Computed values

r²SCAN+rVV10 run on C₁₀H₁₀CuN₆O₆ (P-1, no. 2) finished: unit-cell volume = 345.5 Å³, number of atoms in the cell = 33
PET-MAD-S 1.6 (machine-learned potential) run on SnGeSeTe (R3m, no. 160) finished: unit-cell volume (hexagonal axes) = 341.7 Å³, number of formula units Z = 3
r²SCAN+rVV10 run on KAgO₂ (Pmmm, no. 47) finished: unit-cell volume (Z = 1) = 60.88 Å³, volume per atom = 15.22 Å³
r2SCAN run on Ge₄SOTe₂ (Fmm2, no. 42) finished: unit-cell volume (32 atoms) = 874.2 Å³, volume per atom = 27.32 Å³
PBE run on Hf3TiC2N2 (P4mm) finished: unit-cell volume = 93.43 Å³, number of atoms in the cell = 8
r2SCAN run on NbMn₈Co₃ (P3m1, no. 156) (remark: doubtful) finished: unit-cell volume = 159.6 Å³, number of formula units Z = 1
r2SCAN run on Ti8Co5Ir3 (I4/mmm) finished: unit-cell volume (32 atoms) = 449.1 Å³
PET-OMAD-S+D3(BJ) (machine-learned potential) run on Ca₂In₂S₅ (P-3m1, no. 164) finished: unit-cell volume = 212.7 Å³, number of formula units Z = 1
PBE run on CuAlSi₂N₄ (I-4, no. 82) finished: unit-cell volume (16 atoms) = 160.4 Å³
N12 run on B2 CoSi finished: unit-cell volume (2 atoms) = 21.50 Å³
r2SCAN run on Y4SiGeTe2 (Cmmm) finished: unit-cell volume = 437.5 Å³, number of atoms in the cell = 16, volume per atom = 27.34 Å³
r2SCAN run on Cs₂SiH₆ (Fm-3m, no. 225) finished: unit-cell volume (36 atoms) = 620.3 Å³
SOGGA run on Mn₂Co₃Al (P-3m1, no. 164) finished: unit-cell volume = 132.4 Å³, number of atoms in the cell = 12
HSE06+D3 run on C₂Cl₄N₃P (Cmcm, no. 63) finished: unit-cell volume = 822.3 Å³, number of formula units Z = 4
PBEsol run on ZnGeN₂ (Pmc2₁, no. 26) finished: unit-cell volume = 90.82 Å³, number of formula units Z = 2
HSE06 run on SrBAsO₅ (P3₁, no. 144) finished: unit-cell volume = 301.2 Å³, number of atoms in the cell = 24